According to HSE, LiMn(HPO4)2 (#18) has a theoretical VBM–CBM gap of 2.92 eV.
At the r²SCAN level, AsNO (I212121) shows a hole eff. mass (directional harmonic avg.) of 2.204 mₑ, a shear modulus (VRH average) of 30.40 GPa, a VRH-averaged elastic modulus E of 74.66 GPa, a Poisson's ratio from the Hill-averaged bulk and shear moduli of 0.228 and a polycrystalline P-wave velocity of 4.687 km/s.
According to r²SCAN, NbGe2 (P6222) has a shortest Ge–Ge distance of 2.66 Å and a nearest-neighbour bond length d(Nb–Ge) of 2.68 Å.
According to r²SCAN, the (110) surface of Mn2GeS4 (Pnma) (ending in 2 S over GeS2) has a μ_loc (topmost Mn atoms) of 4.21 μ_B.
According to r²SCAN, CsCaH2F (#123) has a Cs 5p PDOS per atom integrated over occupied states of 6.0, a centroid of the occupied Cs 5p PDOS (E_VBM = 0) of -7.36 eV, a H 1s PDOS per atom integrated over occupied states of 1.6, a centroid of the occupied H 1s PDOS (E_VBM = 0) of -0.72 eV, a F 2p PDOS per atom integrated over occupied states of 5.8 and a centroid of the occupied F 2p PDOS (E_VBM = 0) of -3.79 eV.
According to a thermal average over PBEsol's bands (fitted to HSE06's, with spin-orbit coupling), BePo (#216) has a hole conductivity effective mass (HSE06 bands) of 0.274 mₑ.
At the HSE06+SOC level, electrons in In2WO6 (P42/mnm) shows a thermopower at 300 K for a doping level of 1e+18 cm⁻³ of -443 μV K⁻¹, a thermopower at 300 K for a doping level of 1e+19 cm⁻³ of -250 μV K⁻¹, a thermopower at 300 K for a doping level of 1e+20 cm⁻³ of -92 μV K⁻¹ and a thermopower at 300 K for a doping level of 1e+21 cm⁻³ of -25 μV K⁻¹.
At the r²SCAN level, the (101) surface plane of copper sulfide (CuS2) (#58) (S termination above Cu) shows a WF of 5.30 eV.